With r2SCAN meta-GGA, we obtain for CaNb$_2$V$_2$O$_{11}$ (R$\bar{3}$m, rhombohedral) a net moment per formula unit of 0.02 μB.